Computed values

Na2PdC2 (P-3m1), -1.2% uniaxial strain along [0001] / HSE06 / mean atomic volume 18.1 Å³/atom